Calculated properties

Compound  Symmetry  Theory  Remark  Result
intermetallic Ti₈Al₃Ga₃  C2/m  SevenNet-0 (machine-learned potential)  -  volume of the conventional unit cell (28 atoms) 462.9 Å³
cadmium mercury zinc selenide (Cd₂HgZn₂Se₅)  Cm  Stillinger-Weber (force field)  -  unit-cell volume 513.7 Å³; number of formula units Z 2; volume per atom 25.68 Å³
ruthenium molybdenum sulfide (RuMo₇S₁₆)  Amm2  r2SCAN+rVV10  -  volume of the unit cell (48 atoms) 868.8 Å³
GaAlP2  P3m1  PBE+D3(BJ)  -  unit cell volume 82.07 Å³; number of atoms in the cell 4
cubic europous fluoride  -  DFT (r2SCAN)  -  volume of the conventional unit cell 195.8 Å³; number of atoms in the cell 12
hafnium arsenide (HfAs)  Fm3̄m  DFT-PBE  -  volume of the conventional unit cell 159.1 Å³; number of formula units Z 4
La₂SeS  P4/mmm  DFT (r2SCAN)  -  unit cell volume 108.1 Å³; number of formula units Z 1
strontium calcium ruthenium phosphide (SrCaRu₂P₂)  Imma  DFT-PBEsol  -  unit cell volume 525.5 Å³; number of atoms in the cell 24
Nb₅Ge₃B  P6₃/mcm  DFT (r2SCAN)  -  cell volume 276.5 Å³; number of atoms in the cell 18
intermetallic Cs₂PtHg  Cmcm  DFT (r2SCAN)  -  unit cell volume (Z = 4) 641.3 Å³
Ge₈SnSi  Cm  DFT-PBEsol  -  cell volume 471.1 Å³; number of formula units Z 2
calcium titanium oxide (Ca₃Ti₂O₇)  Imm2  MACE-MPA-0 (machine-learned potential)  -  cell volume (24 atoms) 299.1 Å³; volume per atom 12.46 Å³
α-CsCl  Pm-3m  DFT-PBEsol  -  unit-cell volume 66.93 Å³; number of atoms in the cell 2
Y₄As₂S₃  P6̄m2  optB88-vdW  -  unit-cell volume 230.1 Å³; number of formula units Z 1; volume per atom 25.57 Å³
CsTbS2  R-3m  r2SCAN+rVV10  -  cell volume (hexagonal axes) 346.0 Å³; number of formula units Z 3
tungsten mononitride  P6₃mc  DFT-PBEsol  -  unit cell volume 46.19 Å³; number of formula units Z 2
uranium diboride  P6/mmm  DFT-PBE  -  unit cell volume (Z = 1) 33.12 Å³
Co₃(C₄O₄)₂(OH)₂  C2/m  DFT (r2SCAN)  -  unit-cell volume 655.0 Å³; number of formula units Z 2
Sn₃TeSeI₂  Cm  hybrid DFT (HSE06)  -  unit cell volume 531.4 Å³; number of formula units Z 2; volume per atom 37.96 Å³
scandium zirconium nitride (Sc₄ZrN₄)  I4/m  SevenNet-0 (machine-learned potential)  -  unit cell volume 231.6 Å³; number of formula units Z 2
intermetallic Hf₆InPb  P6̄m2  DFT (LDA)  -  cell volume V (8 atoms) 164.7 Å³; volume per atom 20.58 Å³
CsCl-type HfCo  -  DFT-PBEsol  not the ground state  conventional cell volume 30.11 Å³; number of formula units Z 1
lanthanum silicide (La₅Si)  Cmmm  DFT (r2SCAN)  -  conventional cell volume 380.0 Å³; number of formula units Z 2
intermetallic ZrPtAl  P6̄2m  CHGNet 0.3.0 (machine-learned potential)  -  cell volume 161.9 Å³; number of atoms in the cell 9